First-principles data

crystal & space group & functional & remark & result \\
\hline
Au$_2$HgSe$_4$Si & I$\bar{4}$2m, No. 121 & LDA & - & unit-cell volume (Z = 2) 390.4 Å³; volume per atom 24.40 Å³ \\
NbO$_4$Ti & Cmmm, No. 65 & PBEsol & - & unit-cell volume (Z = 2) 132.2 Å³ \\
Ga$_2$GeMgN$_4$ & I$\bar{4}$2m, No. 121 & r²SCAN & - & unit-cell volume 184.5 Å³; number of atoms in the cell 16 \\
WMo3S8 & P-6m2 & GFN1-xTB (tight binding) & doubtful: it relaxed to a cell whose proportions differ from the given one's by over 8% & unit-cell volume (12 atoms) 210.7 Å³; volume per atom 17.56 Å³ \\